Calculated properties

Sc3Sn5 in Fddd by r2SCAN meta-GGA => average Bader charge of Sc 1.45 e, average Bader charge of Sn -0.87 e
K2Ti2Sn2O7 in P-3m1, trigonal by r2SCAN meta-GGA => electron effective mass in the ab plane 0.90 m_0, electron mass parallel to the c-axis 3.5 m_0
MnBPO4(OH)2 in P3121, trigonal by r²SCAN+U => pressure coefficient of the band gap dE_g/dP 5.3 meV/GPa, theoretical volume deformation potential of the band gap a_V -0.47 eV, slope of ln(magnetic moment) vs. ln(volume) 0.04, bulk modulus under hydrostatic loading 88.8 GPa
Ba2MgAsP in Cmc21, orthorhombic, electrons in the conduction band by r²SCAN + SOC => max. power factor/τ (Seebeck magnitude ≥ 100 μV/K, T = 300 K) 3.6 ×10¹⁰ W/(m K² s), max. power factor/τ (Seebeck magnitude ≥ 100 μV/K, T = 600 K) 12 ×10¹⁰ W/(m K² s), max. power factor/τ (Seebeck magnitude ≥ 100 μV/K, T = 900 K) 30 ×10¹⁰ W/(m K² s)
RbU3O9 in Cmmm, orthorhombic by r²SCAN+U => CBM effective mass 28.00 m_0
LiAg2SbCl6 in R3, rhombohedral by HSE06 hybrid DFT => theoretical E_g (direct) 4.180 eV
SrNiAl2 in R-3m, rhombohedral, gallium-for-aluminum substitution, site fraction 1/16 by r2SCAN meta-GGA => ΔE_sub -0.2 eV
Ti2TaW2N5 in P3m1, trigonal by OFR2 => mean atomic volume 10 A^3/atom
MgGa2SiN4 in I-42m, tetragonal by HSE06 hybrid DFT => highest principal lattice thermal conductivity at 300 K from the Peierls–Boltzmann equation with the HSE06 hybrid functional 90.14 W/m-K
Ag2MgSiTe4 in I-42m, tetragonal, (101) surface plane, terminated by a half-occupied layer of Mg over Te, from the bulk band edges by HSE06 hybrid DFT => conduction band minimum below the vacuum level 4.4 eV
P4Se5 in P21, monoclinic by HSE06 hybrid DFT => theoretical electronic band gap 2.3 eV
Sc5As4Se in Immm, orthorhombic, (105) surface plane by r2SCAN meta-GGA => surface energy σ 0.7 J/m²
HfNH in F-43m by PET-OMAD-S (machine-learned potential) => lowest zone-center optical phonon frequency (negative if imaginary) 430.0 cm-1
Y3PdPt2In3 in P-62m, hexagonal by r2SCAN meta-GGA => ħω_p,a 3.1 eV, plasma frequency ω_p along c 5.4 eV
Sb3AsTe6 in P21/m, monoclinic by r²SCAN + SOC (remark: The undoped crystal's own electrons and holes change the coefficient by 10 μV/K or more up to 10¹⁹ per cm³ at 300 K, up to 10²⁰ at 600 K and up to 10²⁰ at 900 K, and the second set's often at heavier doping and lower temperature too. Those values, of which some even have their sign reversed, hang on the gap, and on giving electrons and holes the same relaxation time. r2SCAN usually makes a gap too narrow. HSE06 gives these bands a gap of 0.28 eV) => S (undoped, τ ∝ 1/DOS, 300 K) -218 μV/K, S (undoped, τ ∝ 1/DOS, 600 K) -128 μV/K, S (undoped, τ ∝ 1/DOS, 900 K) -95 μV/K
Y2RhPt3Ga4 in P-4m2, tetragonal by r2SCAN meta-GGA => bulk modulus B 142 GPa